DFT-r2SCAN predicts that orthorhombic Sr2TbCu2GaO7 [Ima2] (300 K) has a lattice thermal conductivity (k$_{L}$) of 3.2 W/mK, an isotopically pure lattice thermal conductivity of 3.2 W/mK, a phonon thermal conductivity for a grain size of 100 nm of 2.6 W/mK, a phonon thermal diffusivity of 1.2 mm²/s, an isochoric heat capacity per unit volume of 2.64 MJ/(m³ K) and a heat-capacity-weighted anharmonic linewidth-to-frequency ratio in percent of 3.1. r2SCAN+U predicts that mullite-type Mn2O5Y (300 K) has an a-axis lattice thermal conductivity of 8.0 W/mK, a κ$_{L}$ along b of 11 W/mK and a lattice thermal conductivity along [001] of 14 W/mK. r2SCAN+rVV10 gives Nb$_{2}$S$_{9}$ [P-1, No. 2] (at a temperature of 600 K) a lattice thermal conductivity (k$_{L}$) of 1.3 W/mK, an isotopically pure lattice thermal conductivity of 1.3 W/mK, a phonon thermal conductivity for a grain size of 100 nm of 1.1 W/mK, a phonon thermal diffusivity of 0.75 mm²/s, an isochoric heat capacity per unit volume of 1.78 MJ/(m³ K) and a heat-capacity-weighted anharmonic linewidth-to-frequency ratio in percent of 3.6. DFT-r2SCAN predicts that TmCuS$_{2}$ [Pnma, No. 62] (at a temperature of 300 K) has a lattice thermal conductivity (k$_{L}$) of 2.1 W/mK, an isotopically pure lattice thermal conductivity of 2.1 W/mK, a phonon thermal conductivity for a grain size of 100 nm of 1.5 W/mK, a phonon thermal diffusivity of 1.1 mm²/s, an isochoric heat capacity per unit volume of 1.93 MJ/(m³ K) and a heat-capacity-weighted anharmonic linewidth-to-frequency ratio in percent of 4.5. DFT-r2SCAN predicts that cobalt thiogallate (CoGa$_{2}$S$_{4}$) [I-42m, No. 121] (at a temperature of 300 K) has an a-axis lattice thermal conductivity of 18 W/mK, a κ$_{L}$ along b of 18 W/mK and a lattice thermal conductivity along [001] of 17 W/mK. DFT-r2SCAN gives cadmium selenate (CdSeO$_{4}$) [Pmn2$_{1}$, No. 31] (at a temperature of 300 K) an a-axis lattice thermal conductivity of 1.6 W/mK, a κ$_{L}$ along b of 1.7 W/mK and a lattice thermal conductivity along [001] of 2.0 W/mK. DFT-r2SCAN predicts that ScAlCO [R-3m, No. 166] (at a temperature of 300 K) has a lattice thermal conductivity (k$_{L}$) of 17 W/mK, an isotopically pure lattice thermal conductivity of 17 W/mK, a phonon thermal conductivity for a grain size of 100 nm of 9.4 W/mK, a phonon thermal diffusivity of 6.7 mm²/s, an isochoric heat capacity per unit volume of 2.54 MJ/(m³ K) and a heat-capacity-weighted anharmonic linewidth-to-frequency ratio in percent of 1.7. DFT-r2SCAN gives Ca$_{6}$N$_{2}$Se$_{3}$ [R-3c, No. 167] (at a temperature of 600 K) an a-axis lattice thermal conductivity of 1.2 W/mK, a κ$_{L}$ along b of 1.2 W/mK and a lattice thermal conductivity along [001] of 2.0 W/mK.